Sr2AlNbO6 in Fm-3m, +1% biaxial strain in the (001) plane; GGA-PBEsol; lowest Γ-point phonon frequency excluding acoustic modes (imaginary reported as negative) -43.22 cm⁻¹
NaBO2 in C2/c, in the unit cell of AgBO2; r2SCAN+D3(BJ); lowest Γ-point phonon frequency excluding acoustic modes (imaginary reported as negative) 25.65 cm⁻¹
GaFe5 in C2/m, uniaxial strain ε = +2.4% along [010]; GGA-PBEsol; lowest Γ-point phonon frequency excluding acoustic modes (imaginary reported as negative) 124.4 cm⁻¹
AlGa3NAs3 in Pm, under biaxial strain of +1% in the (001) plane, other dimensions fixed; r²SCAN; lowest Γ-point phonon frequency excluding acoustic modes (imaginary reported as negative) 60.69 cm⁻¹
ZrTe2 in R-3m, +0.5% equibiaxial strain in (0001); BEEF-vdW; lowest Γ-point phonon frequency excluding acoustic modes (imaginary reported as negative) 93.03 cm⁻¹
Fe3Ir3CrV in P-6m2; GGA-PBEsol (remark: doubtful); lowest Γ-point phonon frequency excluding acoustic modes (imaginary reported as negative) 109.2 cm⁻¹
AlInNi2Pt2Ti2 in P-4m2, uniaxial strain ε = -1% along [001]; GGA-PBEsol; lowest Γ-point phonon frequency excluding acoustic modes (imaginary reported as negative) 56.70 cm⁻¹
Y4PSb3 in Cmmm, on the lattice of Sc4PSb3; PET-OMat-S (machine-learned potential); lowest Γ-point phonon frequency excluding acoustic modes (imaginary reported as negative) 70.83 cm⁻¹
Pd4Ga in Cmmm, on the lattice of Pd4Si; r²SCAN; lowest Γ-point phonon frequency excluding acoustic modes (imaginary reported as negative) 115.0 cm⁻¹
φ-AgIn2 in I4/mcm, -4.5% biaxial strain in the (110) plane; HSE06; lowest Γ-point phonon frequency excluding acoustic modes (imaginary reported as negative) 44.19 cm⁻¹
ordered AlP0.25As0.75 in P-4m2, +1% equibiaxial strain in (001); GGA-PBEsol; lowest Γ-point phonon frequency excluding acoustic modes (imaginary reported as negative) 82.37 cm⁻¹; average κ_L at 300 K 43.82 W/mK; κ_lat ⊥ c at 300 K 47.57 W/mK; c-axis κ_lat at 300 K 36.32 W/mK; average lattice thermal conductivity of the isotopically pure crystal at 300 K 43.82 W/mK
ZnNa2O2 in I4/mmm; PET-OMat-S (machine-learned potential); lowest Γ-point phonon frequency excluding acoustic modes (imaginary reported as negative) 76.02 cm⁻¹
Al2SrS4 in I422, -1.6% equibiaxial strain in (110); PBEsol+D3(BJ); lowest Γ-point phonon frequency excluding acoustic modes (imaginary reported as negative) 49.74 cm⁻¹
Cu2GeTe3 in Imm2, -2.25% uniaxial strain along [001]; r²SCAN; lowest Γ-point phonon frequency excluding acoustic modes (imaginary reported as negative) 48.43 cm⁻¹
InLiMg2Se4 in Cm; GGA-PBEsol; lowest Γ-point phonon frequency excluding acoustic modes (imaginary reported as negative) 44.01 cm⁻¹
PbSn2Si in R3m, in the unit cell of Sn2GeSi; PET-OMAD-S (machine-learned potential); lowest Γ-point phonon frequency excluding acoustic modes (imaginary reported as negative) -26.69 cm⁻¹
Cd6TeS4Se in Cm; r²SCAN; lowest Γ-point phonon frequency excluding acoustic modes (imaginary reported as negative) 37.32 cm⁻¹; mean high-frequency relative permittivity 5.947; directionally averaged long-wavelength refractive index 2.439
C6H9FO4 in P212121, at 6 GPa; PET-MAD-S 1.6+D3(BJ) (machine-learned potential); lowest Γ-point phonon frequency excluding acoustic modes (imaginary reported as negative) 59.88 cm⁻¹
TiRu4Al3 in I4/mmm; MACE-MPA-0 (machine-learned potential); lowest Γ-point phonon frequency excluding acoustic modes (imaginary reported as negative) 133.5 cm⁻¹
BaZn2AlSn in I4mm; GGA-PBEsol; lowest Γ-point phonon frequency excluding acoustic modes (imaginary reported as negative) 41.57 cm⁻¹; phonon resistivity ρ_ph perpendicular to c at T = 300 K 23.92 μΩ·cm; ρ_ph(300 K) along c 28.03 μΩ·cm; e-ph coupling constant 0.469; conduction-electron mean free path at 300 K 7.737 nm
ZnCaOS in P6_3mc; GGA-PBEsol; lowest Γ-point phonon frequency excluding acoustic modes (imaginary reported as negative) 70.98 cm⁻¹; average κ_L at 300 K 6.530 W/mK; κ_lat ⊥ c at 300 K 7.152 W/mK; c-axis κ_lat at 300 K 5.286 W/mK; average lattice thermal conductivity of the isotopically pure crystal at 300 K 6.666 W/mK
ZnAg2SiO4 in I-42m; r²SCAN; lowest Γ-point phonon frequency excluding acoustic modes (imaginary reported as negative) 23.63 cm⁻¹
Mg4IrCu in I422; GGA-PBEsol; lowest Γ-point phonon frequency excluding acoustic modes (imaginary reported as negative) 95.68 cm⁻¹; phonon resistivity ρ_ph perpendicular to c at T = 300 K 17.68 μΩ·cm; ρ_ph(300 K) along c 15.79 μΩ·cm; e-ph coupling constant 0.118; conduction-electron mean free path at 300 K 21.96 nm
VSe in P6_3/mmc; GGA-PBEsol (remark: not the ground state); lowest Γ-point phonon frequency excluding acoustic modes (imaginary reported as negative) 143.4 cm⁻¹
ZnRuBa2O6 in Fm-3m, uniaxial strain ε = -2% along [111]; CHGNet 0.3.0 (machine-learned potential) (remark: not the ground state); lowest Γ-point phonon frequency excluding acoustic modes (imaginary reported as negative) -62.28 cm⁻¹
V4CuTe8 in F-43m; GGA-PBEsol; lowest Γ-point phonon frequency excluding acoustic modes (imaginary reported as negative) 68.44 cm⁻¹
Ti3TaSn2 in P-3m1; SevenNet-l3i5 (machine-learned potential); lowest Γ-point phonon frequency excluding acoustic modes (imaginary reported as negative) 68.91 cm⁻¹
TlPbGaF6 in P3; GGA-PBEsol; lowest Γ-point phonon frequency excluding acoustic modes (imaginary reported as negative) 54.09 cm⁻¹; mean high-frequency relative permittivity 2.952; directionally averaged long-wavelength refractive index 1.718; n_e − n_o -0.075
SnSrF6 in Fm-3m; LDA; lowest Γ-point phonon frequency excluding acoustic modes (imaginary reported as negative) -31.23 cm⁻¹; mean high-frequency relative permittivity 1.889; directionally averaged long-wavelength refractive index 1.374; n_e − n_o 0.000
In6N2P3As in P3m1; r²SCAN; lowest Γ-point phonon frequency excluding acoustic modes (imaginary reported as negative) 29.75 cm⁻¹
Al2Zn2La in P4/mmm, in the unit cell of SrZn2Al2; MACE-MPA-0 (machine-learned potential); lowest Γ-point phonon frequency excluding acoustic modes (imaginary reported as negative) 97.32 cm⁻¹
TaGe2 in P6_222, [0001], [1-100] shear strain component = +2.25%; MACE-MPA-0 (machine-learned potential); lowest Γ-point phonon frequency excluding acoustic modes (imaginary reported as negative) 103.5 cm⁻¹